Calculated properties

MgAuAs (Cmcm, No. 63) by HSE06 -> total magnetic moment per formula unit 0.00 μB
CsTiS2 (R3m, No. 160) by PBEsol+SOC (remark: another spin order may be lower) -> total magnetic moment per formula unit 0.91 μB
BaSbSeS2 (P21/c) by vdW-DF-cx -> total magnetic moment per formula unit 0.00 μB
Ni2MnCu (C2/c, No. 15) by HSE06 (remark: not the ground state) -> total magnetic moment per formula unit 5.79 μB
UCoP2 (I4/mmm) by PBEsol (remark: another spin order may be lower) -> total magnetic moment per formula unit 1.57 μB
Pu2Br2Cl3 (C2/m) by r²SCAN+U -> total magnetic moment per formula unit 11.00 μB
calcium scandium oxide (Pmmn, No. 59) by r2SCAN -> total magnetic moment per formula unit 0.00 μB
Ru2Co2Cu2AlGa (P4mm, No. 99) by PBEsol (remark: another spin order may be lower) -> total magnetic moment per formula unit 3.37 μB
YRe4Al8 (I4/mmm, No. 139) by r2SCAN -> total magnetic moment per formula unit 0.00 μB
NaAl12 (I4/mmm, No. 139) by r2SCAN -> total magnetic moment per formula unit 0.00 μB
CaCu5-type LaNi5 (P6/mmm) by revTPSS -> total magnetic moment per formula unit 1.51 μB
HfTaNbTiO8 (Cmm2, No. 35) by optB88-vdW+U (remark: another spin order may be lower) -> total magnetic moment per formula unit 2.04 μB
MgOs (P4/nmm, No. 129) by PBE -> total magnetic moment per formula unit 0.00 μB
Cs2SiSe4 (C2/m) by HSEsol -> total magnetic moment per formula unit 0.00 μB
LaAcCl4F2 (P-6m2, No. 187) by r²SCAN+rVV10 -> total magnetic moment per formula unit 0.00 μB
Mn2Fe3Co5 (P4/mmm, No. 123) by PBEsol (remark: another spin order may be lower) -> total magnetic moment per formula unit 7.99 μB
NiCu (Pm-3m, No. 221) by HSE06 (remark: another spin order may be lower) -> total magnetic moment per formula unit 0.60 μB
K3YCr2O6 (C2/m, No. 12) by r²SCAN+U (remark: the magnetic order is undecided) -> total magnetic moment per formula unit 6.0 μB
Sr7Sn23Sb2O32 (P1, No. 1) by HSE06 -> total magnetic moment per formula unit 0.00 μB
Sc2Ti2O7 (C2/m, No. 12) by r²SCAN+U+rVV10 -> total magnetic moment per formula unit 0.00 μB
Na5NpS5 (C2/m, No. 12) by r2SCAN -> total magnetic moment per formula unit 0.00 μB
Be15Se17 (Cmm2) by r²SCAN+rVV10 -> total magnetic moment per formula unit 0.00 μB
KNd2NiO5 (P21/c, No. 14) by r²SCAN+U (remark: 4f moments left out; the magnetic order is undecided) -> total magnetic moment per formula unit 1.00 μB
CePtGa3 (I-4m2, No. 119) by PW91 -> total magnetic moment per formula unit 0.49 μB